Computed values

Cd₆S₅Se (P31m) by Stillinger-Weber (force field) → lowest Γ-point phonon frequency excluding acoustic modes (imaginary reported as negative) 91.74 cm⁻¹
Ga₃NP₂(100) surface (I4̄m2), 5.5 Å thick film by DFT (PBEsol) → absorptance of the freestanding film at 589 nm 3.557 %, absorptance of the freestanding film at 193 nm 12.84 %
BaHoAgSe3 (Cmcm) by r2SCAN+rVV10 → electric field gradient Vzz at Ag 2.21 ×10²¹ V/m², η of the EFG at Ag 0.97, electric field gradient Vzz at Ba 0.32 ×10²¹ V/m², η of the EFG at Ba 0.57, Ba quadrupolar coupling magnitude 1.80 MHz, position of the highest-frequency peak in the barium NQR spectrum 0.946 MHz
As₂Li₄Sr (R3̄m) by r2SCAN meta-GGA → r2SCAN gap without SOC 1.29 eV